DFT results

Task: estimate the LDA result for CsRbSr2Bi2 (P4mm).
Answer: volume of the unit cell 269.9 Å³ and number of formula units Z 1

Q: What does r²SCAN give for V2GaSi (P6_3/mmc, no. 194)?
A: The volume of the unit cell is 119.8 Å³ and the number of formula units Z is 2.

Task: estimate the GFN1-xTB (tight binding) result for CoNi2Si6 (I4/mmm, no. 139) (remark: doubtful: it relaxed to a cell whose proportions differ from the given one's by over 8%).
Answer: volume of the unit cell (18 atoms) 262.9 Å³ and volume per atom 14.60 Å³

Q: What does vdW-DF-C09 give for B2 WMo (Pm-3m)?
A: The volume of the unit cell is 31.29 Å³, the number of formula units Z is 1 and the volume per atom is 15.65 Å³.

Task: estimate the r²SCAN result for perovskite NaNiF3.
Answer: volume of the unit cell 224.2 Å³, number of formula units Z 4 and volume per atom 11.21 Å³

Q: What does PET-OMat-S+D3(BJ) (machine-learned potential) give for ferroelectric LiNbO3 (R3c, no. 161)?
A: The volume of the unit cell (hexagonal axes) is 321.6 Å³ and the number of formula units Z is 6.

Q: What does r²SCAN give for Ba2MnAlN3 (P-1, no. 2)?
A: The volume of the unit cell (14 atoms) is 237.4 Å³.

Q: What does r²SCAN give for ordered MgS0.5Se0.5 (R-3m, no. 166)?
A: The volume of the unit cell (hexagonal axes) is 227.1 Å³, the number of atoms in the cell is 12 and the volume per atom is 18.92 Å³.

Task: estimate the r2SCAN+U+rVV10 result for TlCuSbBr6 (C2).
Answer: volume of the unit cell 589.0 Å³ and number of atoms in the cell 18

Q: What does SevenNet-0 (machine-learned potential) give for CaPt2In (P6_3/mmc, no. 194)?
A: The volume of the unit cell (8 atoms) is 167.3 Å³ and the volume per atom is 20.91 Å³.

Task: estimate the HSEsol result for Gd5Si3 (P6_3/mcm, no. 193).
Answer: volume of the unit cell 399.0 Å³ and number of atoms in the cell 16

Task: estimate the r²SCAN result for SrHg3 (P6_3/mmc, no. 194).
Answer: volume of the unit cell 219.5 Å³ and number of formula units Z 2

Task: estimate the PBEsol result for Zr2GeSiS2 (P-4m2, no. 115).
Answer: volume of the unit cell 101.3 Å³ and number of formula units Z 1

Q: What does AM05 give for NiW3 (Fm-3m, no. 225)?
A: The volume of the unit cell is 231.5 Å³, the number of formula units Z is 4 and the volume per atom is 14.47 Å³.

Task: estimate the HISS+SOC result for LaIrAg (Imma, no. 74).
Answer: volume of the unit cell (Z = 4) 245.1 Å³

Q: What does r2SCAN+rVV10 give for LiBe2(BO3)F2 (P1)?
A: The volume of the unit cell (Z = 4) is 340.2 Å³.

Q: What does r²SCAN give for Li3MnScO5 (C2/m, no. 12)?
A: The volume of the unit cell (Z = 4) is 361.6 Å³.

Task: estimate the rev-vdW-DF2 result for SO2 (P4_2/mnm, no. 136).
Answer: volume of the unit cell (6 atoms) 62.50 Å³

Q: What does r²SCAN give for TiSi (Fm-3m, no. 225)?
A: The volume of the unit cell (Z = 4) is 131.8 Å³ and the volume per atom is 16.47 Å³.

Q: What does PBEsol give for Ag2HgSnS3Se (Pm, no. 6)?
A: The volume of the unit cell (Z = 2) is 401.6 Å³.

Q: What does PBE give for NaCoF3 (Pnma, no. 62)?
A: The volume of the unit cell (20 atoms) is 244.2 Å³.

Task: estimate the r2SCAN+U result for LaMnThOsO7 (Imm2).
Answer: volume of the unit cell (Z = 4) 594.9 Å³ and volume per atom 13.52 Å³

Task: estimate the r2SCAN+rVV10 result for RuIrF8 (C2, no. 5).
Answer: volume of the unit cell 248.2 Å³ and number of atoms in the cell 20

Task: estimate the r²SCAN result for PbSbSe2I (C2/m).
Answer: volume of the unit cell 667.2 Å³, number of formula units Z 4 and volume per atom 33.36 Å³